Calculated properties

Compound; Space group; Case; measured; Theory; Result
Al1 Ba1 Ge1; P-6m2, hexagonal; -; -; rev-vdW-DF2; mean atomic volume 28.1 Å³/atom
Ge2 Sc2 Te5; Cm, monoclinic; -; -; GGA-PBE; "density 5.467 g/cm3; mean NN distance 2.840 Å; cell parameter a 13.28 Å; b-axis lattice constant 5.954 Å; lattice constant c 9.417 Å; lattice angle β of the conventional cell 134.6 degrees"
Nd2 Sc1 Si2; P4/mbm, tetragonal; -; -; GGA-PBE; "density 5.37 g/cm3; decomposition energy (negative if stable) -17 meV atom⁻¹; DOS(EF) 0.85 per eV per atom"
Na2 O3 Tc1; C2/m, monoclinic; no spin; -; r2SCAN+rVV10; "density 4.99 g/cm3; atomization energy per atom 4.65 eV per atom"
Bi1 Pb1 Tl3; I4mm, tetragonal; -; -; r2SCAN+rVV10; net spin moment 0.00 Bohr magnetons per atom
CsNb2ON3; Cm; -; -; the learned potential PET-MAD, at its own relaxed structure and not DFT's; "MLFF-relaxed volume 16.82 Å³/atom; formation energy (MLIP relaxation, no DFT) -1.391 eV per atom; energy above the hull after geometry optimization with a machine-learning force field alone 61 meV atom⁻¹"
SrMg3O4; Pm-3m; -; -; GGA-PBEsol; mean atomic volume 11.9 Å³/atom
γ-TiAl; -; -; "TiAl (L1_0, P4/mmm): cohesive energy = 4.51 eV per atom; TiAl (γ, P4/mmm): density = 3.7 g/cm³"; GGA-PBE; "density 3.83 g/cm3; decomposition energy (negative if stable) -26 meV atom⁻¹; atomization energy per atom 4.76 eV per atom; DOS(EF) 0.90 per eV per atom"